Calculated properties

| crystal | symmetry | theory | cell volume [Å³] | number of formula units Z | volume per atom [Å³] |
|---|---|---|---|---|---|
| SrIn2(P2O7)2 | C2/c | r2SCAN | 1100 | 4 | 13.09 |